DFT results

compound; symmetry; method; result
K4NpO5; No. 2; r2SCAN meta-GGA; unit cell volume (Z = 2) 354.8 Å³
NaBiGeS3; P21/m; r2SCAN+rVV10; unit cell volume (12 atoms) 302.8 Å³
AsLiTc; No. 129; r2SCAN meta-GGA; "cell volume V 99.12 Å³; number of formula units Z 2"
Ba2O6SnTa; No. 225; r2SCAN meta-GGA; cell volume (Z = 4) 602.1 Å³
Ni5Sn5TaTi4; No. 160; r2SCAN meta-GGA; cell volume V (hexagonal axes, 45 atoms) 776.2 Å³
AsMo2Sb; No. 187; PET-OMAD-S (machine-learned potential); "volume of the conventional unit cell 69.26 Å³; number of formula units Z 1; volume per atom 17.31 Å³"
SrZn2AlGe; C2; DFT (PBEsol); volume of the unit cell (10 atoms) 196.5 Å³
Sc6SnTe4S; C2/m; OFR2; unit cell volume (Z = 2) 564.2 Å³
AsSc2Te; No. 12; DFT (PBEsol); "unit cell volume 176.7 Å³; number of formula units Z 2; volume per atom 22.08 Å³"
BaS5Si2; No. 227; r2SCAN meta-GGA; "unit cell volume (Z = 16) 3256 Å³; volume per atom 25.44 Å³"
CGe3Si6; No. 8; HSE06 hybrid DFT; "volume of the unit cell 374.9 Å³; number of atoms in the cell 20"
PtRhTa; No. 194; vdW-DF-cx; "cell volume 92.55 Å³; number of atoms in the cell 6"
GeIn2SnTe4; No. 1; DFT (PBEsol); "volume of the unit cell 691.1 Å³; number of formula units Z 3"
BaNiP4Pd; No. 119; r2SCAN meta-GGA; "cell volume 261.8 Å³; number of atoms in the cell 14"
CeHTe; P63/mmc; r2SCAN+rVV10; "unit cell volume 131.0 Å³; number of atoms in the cell 6"
Au2Ba4Sr; No. 46; r2SCAN meta-GGA; "unit cell volume 1364 Å³; number of formula units Z 4"
Br3CsV; No. 194; r2SCAN meta-GGA; "unit cell volume 321.0 Å³; number of formula units Z 2; volume per atom 32.10 Å³"
zinc-blende beryllium oxide; -; SevenNet-0 (machine-learned potential); volume of the conventional unit cell (8 atoms) 55.90 Å³
HfS6SnTi; No. 8; HSE06+D3; "unit cell volume 396.8 Å³; number of formula units Z 2"
AuCl3CsCu; No. 40; PBE+D4; "volume of the conventional unit cell 684.9 Å³; number of formula units Z 4"
wurtzite boron nitride; -; PET-OMAD-S (machine-learned potential); "volume of the unit cell 23.50 Å³; number of formula units Z 2"
Rb3TaTe4; No. 217; r2SCAN+rVV10; cell volume (16 atoms) 665.9 Å³
Si3Ge5; Pmm2; r2SCAN meta-GGA; "unit cell volume 173.6 Å³; number of atoms in the cell 8"
AgCuF4K; No. 119; r2SCAN+rVV10; "volume of the conventional unit cell 217.0 Å³; number of atoms in the cell 14"